* Zn2(BO3)Cl (R-3c): r2SCAN meta-GGA energy separation between the two highest valence bands 0.00 eV
* GaCrSnO6 (P42nm): r2SCAN+U magnitude of m_s(Cr) with SOC 1.15 μB, net spin moment with SOC 1.00 μB per formula unit
* HfVGa (Imma): r2SCAN meta-GGA plasma energy 2.32 eV, √⟨v_F²⟩ 2.49 ×10⁵ m/s, product of resistivity and mean free path 25.1 ×10⁻¹⁶ Ω m², smallest principal plasma frequency 1.65 eV, maximum plasma energy ħω_p 2.91 eV, ρ_0λ along the best axis 16.8 ×10⁻¹⁶ Ω m²
* SrMg2Bi2 (P-3m1), La on Sr's site: r2SCAN+rVV10 with HSE06 band edges (0/+1) level relative to the valence band maximum 1.12 eV, (0/+1) level's depth below the conduction band minimum 0.00 eV
* PdInSb (P4_2/mmc): HSE06 hybrid DFT computed electronic band gap E_g with SOC included 0.00 eV
* ZrVS4 (C2/m): r2SCAN+rVV10 ε″ (interband, 3 eV) 6.5, ε″ (interband, 5 eV) 6.6
* V2Sn (I4/mmm): DFT (PBEsol) formation energy per atom -0.1 eV/atom
* AlCrF5 (Immm): r2SCAN + spin-orbit coupling orbital magnetic moment of chromium with spins along the b axis -0.035 μB, orbital moment per Cr atom (M ∥ a) -0.025 μB
* Pb4CdSTe4 (R-3m), +2% uniaxial strain along [1-100]: r2SCAN meta-GGA volume per atom 32 Å³ per atom
* orthorhombic CrVO4 (Cmcm): r2SCAN+U rms vibrational amplitude of Cr in the a direction at 298 K 0.061 Å, rms displacement of Cr along the b axis at 298 K 0.065 Å, square root of the c-axis mean-square displacement (MSD) of Cr at 298 K 0.060 Å, rms vibrational amplitude of V in the a direction at 298 K 0.057 Å, rms displacement of V along the b axis at 298 K 0.060 Å, square root of the c-axis mean-square displacement (MSD) of V at 298 K 0.068 Å
* NaLiScCl5 (C2/c): r2SCAN+rVV10 shifted to the HSE06 gap threshold energy for direct absorption of 1 per micrometer 5.35 eV, computed offset of the absorption onset above the band gap 0.09 eV, threshold energy for direct absorption of 10 per micrometer 5.52 eV, linear absorption coefficient (direct transitions, 589 nm) 0.00 per μm, η_max of an ideal 0.5 μm thick solar cell (direct transitions only) 0.0 %
* FrKNaBi (P-3m1): HSE06 hybrid DFT computed lowest direct bandgap 0.34 eV, computed electronic band gap E_g with SOC included 0.00 eV